Computed values

Q: What does r²SCAN give for LiBeP (space group No. 129) (calculated at 600 K)?
A: The median speed of heat-carrying phonons along the highest-κ direction is 3.5 km/s and the median relaxation time of heat-carrying phonons along the highest-κ direction is 1.2 ps.

Q: What does r2SCAN+rVV10 give for palladium(II) selenite (space group No. 12) (calculated at 300 K)?
A: The median speed of heat-carrying phonons along the highest-κ direction is 2.0 km/s and the median relaxation time of heat-carrying phonons along the highest-κ direction is 7.0 ps.

Task: estimate the r²SCAN result for Ba2NbWN5 (space group No. 36) (calculated at 300 K).
Answer: median speed of heat-carrying phonons along the highest-κ direction 1.8 km/s and median relaxation time of heat-carrying phonons along the highest-κ direction 5.6 ps

Task: estimate the r2SCAN+U result for BaNi3FeO8 (space group No. 12) (calculated at 600 K).
Answer: median group speed of heat-carrying modes in the direction of poorest heat conduction 2.9 km/s and median lifetime of the phonons responsible for heat conduction along the hardest heat-flow direction 12 ps

Task: estimate the r2SCAN+rVV10 result for In5As3S3 (space group No. 25) (calculated at 300 K).
Answer: median speed of heat-carrying phonons along the highest-κ direction 1.6 km/s and median relaxation time of heat-carrying phonons along the highest-κ direction 32 ps

Task: estimate the r²SCAN result for holmium oxide chloride (space group No. 129) (calculated at 300 K).
Answer: median speed of heat-carrying phonons along the highest-κ direction 2.2 km/s and median relaxation time of heat-carrying phonons along the highest-κ direction 4.0 ps

Q: What does r2SCAN+rVV10 give for Cr3MoSe8 (space group Pm) (at 300 K)?
A: The median group speed of heat-carrying modes in the direction of poorest heat conduction is 1.3 km/s and the median lifetime of the phonons responsible for heat conduction along the hardest heat-flow direction is 68 ps.

Task: estimate the r2SCAN+rVV10 result for orthorhombic germanium(II) selenide (calculated at 300 K).
Answer: median speed of heat-carrying phonons along the highest-κ direction 1.6 km/s and median relaxation time of heat-carrying phonons along the highest-κ direction 13 ps

Q: What does r2SCAN+rVV10 give for Pt2Se3S (space group No. 164) (calculated at 300 K)?
A: The median group speed of heat-carrying modes in the direction of poorest heat conduction is 0.67 km/s and the median lifetime of the phonons responsible for heat conduction along the hardest heat-flow direction is 57 ps.

Task: estimate the r2SCAN+U result for hexagonal caesium nickel fluoride (calculated at 300 K).
Answer: median group speed of heat-carrying modes in the direction of poorest heat conduction 1.3 km/s and median lifetime of the phonons responsible for heat conduction along the hardest heat-flow direction 3.8 ps

Q: What does r²SCAN give for BaB2S4 (space group No. 14) (calculated at 300 K)?
A: The median group speed of heat-carrying modes in the direction of poorest heat conduction is 1.5 km/s and the median lifetime of the phonons responsible for heat conduction along the hardest heat-flow direction is 16 ps.

Task: estimate the r²SCAN result for Mg2RhIrO8 (space group No. 65) (calculated at 600 K).
Answer: median group speed of heat-carrying modes in the direction of poorest heat conduction 2.4 km/s and median lifetime of the phonons responsible for heat conduction along the hardest heat-flow direction 7.0 ps